Computed values

formula & case & functional & remark & E_vert(0→-1) referenced to the valence band maximum [eV] & E_vert(-1→0) referenced to the valence band maximum [eV] & vertical charge transition level below the CBM, charge -1 to 0 [eV] \\
\hline
amorphous Si₂N₂O & missing N atom (v_{N}), mean value for the sites sampled & HSE06 & this method missed its lab check in oxides; a learned potential made the glass & 4.36 & 1.49 & 3.17 \\